## gadolinium arsenate (GdAsO₄) in I4₁/amd, ion: H, by: interstitial, directions: 3
a search for hops corrected in HSE06 (with a learned potential, which alone relaxed some or all structures) results
energy barrier for interstitial hydrogen migration in three dimensions with the HSE06 hybrid functional: 0.45 eV